Crystal & Space group & Theory & Result \\
\hline
Cd5 S1 Se1 Te3 & Pm, #6 & GGA-PBEsol & cell volume V 619.7 Å³; number of atoms in the cell 20; volume per atom 30.99 Å³ \\
Fe4 Li1 O8 Ru1 & C2/m, #12 & r2SCAN+U & cell volume V 292.6 Å³; number of formula units Z 2; volume per atom 10.45 Å³ \\
iron(III) vanadate-II & - & GGA-PBE & cell volume V 296.1 Å³; number of atoms in the cell 24 \\
Ga1 P1 Se4 & P$\bar{4}$2c, #112 & HSE06+D3 & cell volume V 344.3 Å³; number of formula units Z 2 \\
Co6 La12 Sn1 & Im$\bar{3}$, #204 & GGA-PBEsol & cell volume V (38 atoms) 975.1 Å³ \\
As1 In1 Se1 Zn1 & R3m, #160 & HSE & cell volume V (hexagonal axes, 12 atoms) 312.4 Å³ \\
Mo3In & P4/mmm & r²SCAN & cell volume V (Z = 1) 68.05 Å³ \\
P2 S1 Zr2 & I4/mmm, #139 & r²SCAN & cell volume V (10 atoms) 305.8 Å³ \\
Ca2 Co3 O8 & C2/m, #12 & r²SCAN & cell volume V (Z = 2) 288.6 Å³; volume per atom 11.10 Å³ \\
C$_2$H$_6$Br$_2$SSe & P2$_1$/c, #14 & rVV10 & cell volume V (Z = 4) 720.9 Å³ \\
Al2IrO6 & P-31m & r²SCAN & cell volume V 82.98 Å³; number of atoms in the cell 9 \\
Al2 C2 Cr1 Ti3 & P3m1, #156 & r²SCAN & cell volume V 104.4 Å³; number of formula units Z 1; volume per atom 13.06 Å³ \\
Bi2 Br1 Er1 O4 & P4/mmm, #123 & GGA-PBE & cell volume V (Z = 1) 141.9 Å³; volume per atom 17.74 Å³ \\
I2 O1 Ru1 & Immm, #71 & vdW-DF3-opt2 & cell volume V (8 atoms) 192.9 Å³ \\
C1 Sc2 Se1 & P6$_3$/mmc, #194 & HSE & cell volume V 130.2 Å³; number of formula units Z 2; volume per atom 16.27 Å³ \\
Cu1 La1 Pb1 & P6$_3$mc, #186 & GGA-PBEsol & cell volume V 146.5 Å³; number of formula units Z 2 \\
Ge1 O8 Ti3 & Cmmm, #65 & GGA-PBEsol & cell volume V 242.9 Å³; number of atoms in the cell 24 \\
Sn1 Te4 Ti1 & Cmc2$_1$, #36 & rev-vdW-DF2 & cell volume V 718.2 Å³; number of atoms in the cell 24 \\
α-strontium metasilicate & - & r2SCAN+rVV10 & cell volume V 883.2 Å³; number of atoms in the cell 60 \\
Ge1 In1 Sb1 Se4 & R3m, #160 & rVV10 & cell volume V (hexagonal axes) 555.6 Å³; number of atoms in the cell 21 \\
InGaBP3 & P3m1 & PET-OMAD-S (machine-learned potential) & cell volume V 112.1 Å³; number of atoms in the cell 6; volume per atom 18.68 Å³ \\
K1 Mo1 O6 V1 & Pnma, #62 & r²SCAN & cell volume V (36 atoms) 513.7 Å³; volume per atom 14.27 Å³ \\
PbMg4Se5 & Imm2 & DFT-LDA & cell volume V 548.2 Å³; number of formula units Z 2 \\
gamma-tellurium dioxide & - & MS0 & cell volume V 193.6 Å³; number of formula units Z 4 \\
As1 C1 Zr6 & R$\bar{3}$, #148 & DFT-LDA & cell volume V (hexagonal axes, Z = 3) 455.4 Å³ \\
NaAg3I4 & P-43m & PBE+D3(BJ) & cell volume V (8 atoms) 290.7 Å³ \\
Ga1 O3 Sr1 & Pm$\bar{3}$m, #221 & r²SCAN & cell volume V (Z = 1) 59.50 Å³ \\
Cl4 Cs2 F2 Pt1 & I4/mmm, #139 & r2SCAN+rVV10 & cell volume V 477.9 Å³; number of atoms in the cell 18 \\
Hf3 O7 & Immm, #71 & r2SCAN+rVV10 & cell volume V 217.2 Å³; number of atoms in the cell 20 \\
Cs1 Ge4 Ir4 Li1 & P4/mmm, #123 & GGA-PBE & cell volume V 215.4 Å³; number of formula units Z 1; volume per atom 21.54 Å³ \\
Ag1 As1 Ca1 Sr1 & F$\bar{4}$3m, #216 & GGA-PBEsol & cell volume V (Z = 4) 401.0 Å³ \\
Cr3Si-type Nb$_3$Rh & - & AM05 & cell volume V (8 atoms) 134.2 Å³ \\